Simulation summary

HoCd2 (#191) by r2SCAN meta-GGA → average Bader volume per Ho atom 19.0 Å3, average Bader volume per Cd atom 26.1 Å3